Computed values

* TlY2CuTe4 [#63]: r2SCAN+rVV10 mean Bader basin volume (Tl) 30.0 Å³, mean Bader basin volume (Y) 16.4 Å³, mean Bader basin volume (Cu) 16.0 Å³, mean Bader basin volume (Te) 41.3 Å³
* SrNi2Ir [#160]: DFT-r2SCAN mean Bader basin volume (Sr) 20.5 Å³, mean Bader basin volume (Ni) 16.7 Å³, mean Bader basin volume (Ir) 25.2 Å³
* Sr2ScHO3 [#129]: DFT-r2SCAN mean Bader basin volume (Sr) 18.2 Å³, mean Bader basin volume (Sc) 8.4 Å³, mean Bader basin volume (O) 15.3 Å³, mean Bader basin volume (H) 16.1 Å³
* YScZn2Sn2 [#194]: DFT-r2SCAN mean Bader basin volume (Y) 17.6 Å³, mean Bader basin volume (Sc) 12.4 Å³, mean Bader basin volume (Zn) 18.4 Å³, mean Bader basin volume (Sn) 32.3 Å³
* Na2Sc2ZrS6 [#12]: DFT-r2SCAN mean Bader basin volume (Na) 9.3 Å³, mean Bader basin volume (Sc) 10.0 Å³, mean Bader basin volume (Zr) 12.3 Å³, mean Bader basin volume (S) 31.5 Å³
* Ti9In2Ga [P4/mmm]: DFT-r2SCAN mean Bader basin volume (Ti) 15.1 Å³, mean Bader basin volume (In) 28.2 Å³, mean Bader basin volume (Ga) 24.5 Å³
* C28H22N2O18Sm2 [#2]: r2SCAN+rVV10 mean Bader basin volume (N) 11.8 Å³, mean Bader basin volume (H) 4.4 Å³, mean Bader basin volume (Sm) 14.5 Å³, mean Bader basin volume (C) 9.2 Å³, mean Bader basin volume (O) 15.4 Å³
* NaNp2F8 [#2]: r2SCAN+U mean Bader basin volume (Na) 9.0 Å³, mean Bader basin volume (Np) 16.3 Å³, mean Bader basin volume (F) 14.2 Å³
* Pr2Tl [#59]: DFT-r2SCAN mean Bader basin volume (Pr) 27.2 Å³, mean Bader basin volume (Tl) 41.4 Å³
* Y3Zn3Al8 [#71]: DFT-r2SCAN mean Bader basin volume (Y) 16.6 Å³, mean Bader basin volume (Zn) 20.4 Å³, mean Bader basin volume (Al) 18.9 Å³
* C10H14CuIS2 [#12]: r2SCAN+rVV10 mean Bader basin volume (Cu) 14.3 Å³, mean Bader basin volume (C) 10.6 Å³, mean Bader basin volume (H) 6.8 Å³, mean Bader basin volume (S) 21.8 Å³, mean Bader basin volume (I) 49.5 Å³
* PdSBr2 [P-1]: r2SCAN+rVV10 mean Bader basin volume (Pd) 17.9 Å³, mean Bader basin volume (S) 19.9 Å³, mean Bader basin volume (Br) 30.8 Å³